{"formula": "zinc-blende CdSe", "sg": "F-43m", "xc": "SCAN", "relative energy vs. the wurtzite polymorph [meV atom⁻¹]": -0.37}